crystal	space group	functional	remark	energy of formation [eV per atom]	experimental value
SrCI	C2/m	r2SCAN+rVV10	-	-1.02	-
BeZn₄S₃Se₂	R3m	LAK	doubtful: it includes the strain energy of another functional's geometry	-0.99	-
Li2Ba3V2O7Cl4	C2/m	r2SCAN meta-GGA	-	-2.84	-
CsTl₂CeCl₆	P2₁/c	r2SCAN+U	-	-2.01	-
Li3Ga3SSe5	Cm	rVV10	-	-0.68	-
Ba₄Hf₃TiO₁₂	Amm2	r2SCAN meta-GGA	-	-3.68	-
ordered CdSe₀.₂₅S₀.₇₅	Pmn2₁	r2SCAN+rVV10	-	-0.77	-
La₆Ge₂Si	Immm	r2SCAN meta-GGA	-	-0.62	-
Er₂CBi	P6₃/mmc	r2SCAN meta-GGA	-	-0.78	-
K₄AuCuAs₂	C2/m	MACE-MPA-0 (machine-learned potential)	-	-0.44	-
CrSBr	P-3m1	r2SCAN+rVV10	-	-1.02	-
Na₂InHf₂N₄F	R-3m	HSE06 hybrid DFT	-	-1.40	-
Ba4Fe2PtO10	Cmce	r2SCAN+U	-	-2.21	-
CsCdRuBr₆	C2	r2SCAN+rVV10	-	-0.95	-
Ba₃(Te₂O₅)(TeO₃)Br₂	Pnma	r2SCAN meta-GGA	-	-2.04	-
BaI2	Fm-3m	HSE06 hybrid DFT	-	-2.03	BaI2 (Pnma): formation enthalpy = -602 kJ/mol (298 K)
Mg₂Zn₅O₇	P2₁	HSE06 hybrid DFT	-	-1.88	-
La₃Co₂In₃	P-62m	r2SCAN meta-GGA	-	-0.29	-
Cu₆Sn₅	C2/c	BEEF-vdW	-	0.01	formation enthalpy = -77.4 kJ/mol (η', 298 K)
Sr2CdAs2	Cmc21	r2SCAN meta-GGA	-	-1.15	-
Li₂Ba₂PtO₆	R-3m	r2SCAN meta-GGA	-	-1.87	-
FeAg₂Al₃Ga₃	P-62m	MACE-MPA-0 (machine-learned potential)	-	-0.10	-
Cu₂HgSnS₂Se₂	P1	DFT-LDA	doubtful: it includes the strain energy of another functional's geometry	-0.31	-
IrAg₂Ga₈	C2/m	r2SCAN meta-GGA	-	-0.10	-